Computed values

monoclinic Li4FeSnO6 in C2, monoclinic | r²SCAN+U | energy above hull: 25 meV/atom | density: 4.46 g/cm³ | formation energy with spin-orbit coupling: -1.970 eV/atom
Rb<sub>2</sub>MgHf<sub>2</sub>Se<sub>6</sub> in C2/m, no. 12 | r²SCAN+rVV10 | energy above hull: 0.0 meV/atom | cohesive energy: 4.58 eV/atom | density: 5.40 g/cm³ | formation energy with spin-orbit coupling: -1.569 eV/atom
RaAuO<sub>2</sub> in C2/m, no. 12 | r2SCAN meta-GGA | energy above hull: 35 meV/atom | cohesive energy: 4.17 eV/atom | density: 9.82 g/cm³ | formation energy with spin-orbit coupling: -1.541 eV/atom
SrCrNpO<sub>6</sub> in P-31c, no. 163 | r2SCAN meta-GGA | energy above hull: 91 meV/atom | cohesive energy: 5.81 eV/atom | density: 6.02 g/cm³ | formation energy with spin-orbit coupling: -2.872 eV/atom